First-principles data

KMoO3(IO3) (space group P2_1/c, no. 14)
functional: r2SCAN
computed least direct gap with spin-orbit coupling: 3.36 eV